{"compound": "Er2CuB4O10", "space_group": "P21/c", "method": "r²SCAN+U", "net moment of the non-4f electrons [μB per formula unit]": 1, "non-4f contribution to the magnetisation [T]": 0.077}
{"compound": "Pm6CrSi2S14", "space_group": "P1, #1", "method": "r2SCAN meta-GGA", "net moment of the non-4f electrons [μB per formula unit]": 0.00}